We ran r2SCAN on Cu3SbF12 (Im-3m) and found that its mean Bader basin volume V$_{Bader}$ of Cu is 8.0 Å^3, its mean Bader basin volume V$_{Bader}$ of Sb is 8.0 Å^3 and its mean Bader basin volume V$_{Bader}$ of F is 15.1 Å^3.

We ran r2SCAN on CuGe2P3 (Cc) and found that its mean Bader basin volume V$_{Bader}$ of Cu is 14.2 Å^3, its mean Bader basin volume V$_{Bader}$ of Ge is 16.7 Å^3 and its mean Bader basin volume V$_{Bader}$ of P is 22.4 Å^3.

When Zr$_3$TaZn$_8$ (R3m, No. 160) is calculated with r2SCAN, the mean Bader basin volume V$_{Bader}$ of Zr is 16.2 Å^3, the mean Bader basin volume V$_{Bader}$ of Ta is 19.7 Å^3 and the mean Bader basin volume V$_{Bader}$ of Zn is 15.5 Å^3.

When TaSbO5 (C2/c) is calculated with r2SCAN, the mean Bader basin volume V$_{Bader}$ of Ta is 9.1 Å^3, the mean Bader basin volume V$_{Bader}$ of Sb is 8.7 Å^3 and the mean Bader basin volume V$_{Bader}$ of O is 13.5 Å^3.

We ran r2SCAN on Zn3In5 (P-1) and found that its mean Bader basin volume V$_{Bader}$ of Zn is 18.6 Å^3 and its mean Bader basin volume V$_{Bader}$ of In is 25.3 Å^3.

When Nowotny chimney-ladder Tc$_4$Si$_7$ is calculated with r2SCAN, the mean Bader basin volume V$_{Bader}$ of Tc is 15.7 Å^3 and the mean Bader basin volume V$_{Bader}$ of Si is 12.2 Å^3.

We ran r²SCAN+rVV10 on calcium monoselenide (P6$_3$/mmc, No. 194) and found that its mean Bader basin volume V$_{Bader}$ of Ca is 13.9 Å^3 and its mean Bader basin volume V$_{Bader}$ of Se is 38.4 Å^3.

When TaNb4Si3 (I4/mcm) is calculated with r2SCAN, the mean Bader basin volume V$_{Bader}$ of Ta is 15.2 Å^3, the mean Bader basin volume V$_{Bader}$ of Nb is 15.0 Å^3 and the mean Bader basin volume V$_{Bader}$ of Si is 17.6 Å^3.

When K$_4$Zn$_2$GeSi (Amm2, No. 38) is calculated with r2SCAN, the mean Bader basin volume V$_{Bader}$ of K is 24.6 Å^3, the mean Bader basin volume V$_{Bader}$ of Zn is 29.4 Å^3, the mean Bader basin volume V$_{Bader}$ of Ge is 44.9 Å^3 and the mean Bader basin volume V$_{Bader}$ of Si is 43.9 Å^3.

When anti-bixbyite trimagnesium dinitride is calculated with r2SCAN, the mean Bader basin volume V$_{Bader}$ of Mg is 5.4 Å^3 and the mean Bader basin volume V$_{Bader}$ of N is 22.6 Å^3.

We ran r²SCAN+rVV10 on Gd(NO$_3$)$_3$·6H$_2$O (P$\bar{1}$, No. 2) and found that its mean Bader basin volume V$_{Bader}$ of N is 5.7 Å^3, its mean Bader basin volume V$_{Bader}$ of H is 1.8 Å^3, its mean Bader basin volume V$_{Bader}$ of Gd is 13.7 Å^3 and its mean Bader basin volume V$_{Bader}$ of O is 15.8 Å^3.

When LaGdS2 (R-3m) is calculated with r2SCAN, the mean Bader basin volume V$_{Bader}$ of La is 22.8 Å^3, the mean Bader basin volume V$_{Bader}$ of Gd is 17.6 Å^3 and the mean Bader basin volume V$_{Bader}$ of S is 27.1 Å^3.